DFT results

HSE run on NiC4O4·4H2O (C2/c) finished: sizes of the largest moments within atomic spheres (Ni) = 1.75 μB
HSE run on BaCo(SeO3)2 (Pnma) finished: sizes of the largest moments within atomic spheres (Co) = 2.64 μB
HSE run on Mn2RhI6 (C2/m, monoclinic) finished: sizes of the largest moments within atomic spheres (Mn) = 4.59 μB, sizes of the largest moments within atomic spheres (Rh) = 0.70 μB
HSE run on KTlFe2Br8 (P-1, triclinic) finished: sizes of the largest moments within atomic spheres (Fe) = 3.93 μB, sizes of the largest moments within atomic spheres (Br) = 0.14 μB
HSE run on CdCoCl4 (C2/m) finished: sizes of the largest moments within atomic spheres (Co) = 2.70 μB
HSE run on AgMnPdO4 (Imma, orthorhombic) finished: sizes of the largest moments within atomic spheres (Mn) = 3.41 μB
HSE run on FeI3Cl4 (Imm2, orthorhombic) finished: sizes of the largest moments within atomic spheres (Fe) = 3.90 μB, sizes of the largest moments within atomic spheres (Cl) = 0.16 μB
HSE run on Na2SrU2O7 (I4/mmm, tetragonal) finished: sizes of the largest moments within atomic spheres (U) = 0.85 μB